Task: estimate the DFT-r2SCAN result for PdPbBi2 in Cmce.
Answer: volume of the unit cell (Z = 8) 855.0 Å³

Q: What does DFT-r2SCAN give for Li$_{11}$Fe$_4$N$_8$ in C2, no. 5?
A: The volume of the unit cell is 431.5 Å³ and the number of formula units Z is 2.